Calculated properties

Mn2Fe3CrP6O24 [#1] was studied in r2SCAN+U, where its site-projected magnetic moment of Cr equals 1.82 μ_B. Within r2SCAN meta-GGA, Fe14WSi [#65] is found to have a site-projected magnetic moment of W of -0.53 μ_B and a site-projected magnetic moment of Si of -0.10 μ_B. Within r2SCAN+rVV10, VBi3Na4Se8 [#166] is found to have a site-projected magnetic moment of V of 1.95 μ_B. Within r2SCAN meta-GGA, EuCa3N2I2 [#156] is found to have a site-projected magnetic moment of Eu of 6.68 μ_B. Within r2SCAN+rVV10, TaTlKBr6 [#163] is found to have a site-projected magnetic moment of Ta of 0.62 μ_B. PaTa6Cl18 [R-3] was studied in r2SCAN+rVV10, where its site-projected magnetic moment of Pa equals 0.93 μ_B. Within r2SCAN meta-GGA, Re2Eu5O12 [#12] is found to have a site-projected magnetic moment of Re of 0.29 μ_B. CuK2Cl2F2 [#64] was studied in r2SCAN meta-GGA, where its site-projected magnetic moment of Cu equals 0.68 μ_B, its site-projected magnetic moment of Cl equals 0.07 μ_B and its site-projected magnetic moment of F equals 0.07 μ_B. NaCrPo2 [P-3m1] was studied in r2SCAN+rVV10, where its site-projected magnetic moment of Cr equals 3.39 μ_B and its site-projected magnetic moment of Po equals -0.17 μ_B. Within r2SCAN+U, TiCrMnO6 [#102] is found to have a site-projected magnetic moment of Mn of 2.65 μ_B, a site-projected magnetic moment of Cr of 1.78 μ_B and a site-projected magnetic moment of Ti of 0.06 μ_B. Fe2SrNaCl8 [#12] was studied in r2SCAN+U+rVV10, where its site-projected magnetic moment of Fe equals 3.72 μ_B. NiCeF6 [#225] was studied in r2SCAN+U, where its site-projected magnetic moment of Ce equals 0.07 μ_B and its site-projected magnetic moment of Ni equals 1.74 μ_B. Within r2SCAN meta-GGA, BaCu2BS4 [I-42m] is found to have a site-projected magnetic moment of Cu of 0.14 μ_B and a site-projected magnetic moment of S of 0.04 μ_B. CaNpO4 (calcium neptunate) [#12] was studied in r2SCAN meta-GGA, where its site-projected magnetic moment of Np equals 0.95 μ_B. CeNaRb2F8 [#119] was studied in r2SCAN meta-GGA, where its site-projected magnetic moment of Ce equals -0.04 μ_B and its site-projected magnetic moment of F equals 0.13 μ_B. Pu2MgTl3S6 [#12] was studied in r2SCAN+rVV10, where its site-projected magnetic moment of Pu equals 4.38 μ_B.